DFT results

r2SCAN+U gives Ag<sub>7</sub>Mn<sub>6</sub>PoF<sub>42</sub> (P-1) a cell volume V of 747.0 Å³, a number of formula units Z of 1 and a volume per atom of 13.34 Å³.
r2SCANh gives Ra<sub>3</sub>SeF<sub>4</sub> (R-3m) a cell volume V (hexagonal axes) of 625.0 Å³ and a number of formula units Z of 3.
MACE-MPA-0 (machine-learned potential) gives VO2 (C2/m) a cell volume V of 197.6 Å³ and a number of atoms in the cell of 18.
r²SCAN gives wolframite-type MgWO<sub>4</sub> a cell volume V of 131.2 Å³, a number of atoms in the cell of 12 and a volume per atom of 10.93 Å³.